Computed values

* HgSeO2F (P-1): r2SCAN net magnetic moment 0.00 μB/formula unit
* triclinic Mo2S8TiV (P-1, #2): LDA net magnetic moment 0.00 μB/formula unit
* monoclinic I4LiTi (P2/m, #10): r²SCAN+U+rVV10 net magnetic moment 1.00 μB/formula unit
* orthorhombic ClHMnO (Cmc21, #36): HSE06 net magnetic moment 0.00 μB/formula unit
* rhombohedral AlBa2O6Ta (R-3m, #166): r2SCAN net magnetic moment 0.00 μB/formula unit
* Zr6Si2O15 (Cm): r2SCAN net magnetic moment 0.00 μB/formula unit
* MnAuF6 (R-3): LDA (remark: another spin order may be lower) net magnetic moment 2.01 μB/formula unit
* AlReO4 (C2/m): r2SCAN net magnetic moment 0.00 μB/formula unit
* C49 Si2Zr: r2SCAN net magnetic moment 0.00 μB/formula unit
* cubic O8VZr3 (Pm-3m, #221): PBE (remark: another spin order may be lower) net magnetic moment 1.00 μB/formula unit
* monoclinic K2O7Ti3 (P21/m, #11): r²SCAN+U net magnetic moment 0.00 μB/formula unit
* ScSbS3 (P21/m): HSE06 net magnetic moment 0.00 μB/formula unit